{"formula": "Mo1 Nb2 S8 V1", "sg": "P-6m2", "case": "Se_{S} center (site 2 of 4), 1/24 substitution", "xc": "rVV10", "ΔE_sub [eV]": 0.47}
{"formula": "C2 Sr1", "sg": "C2/m", "xc": "r2SCAN shifted to the HSE06 gap", "index of refraction for b-polarized light (589 nm)": 1.79, "RI at 589 nm (along c)": 1.94, "refractive index at 589 nm normal to the bc plane": 1.96}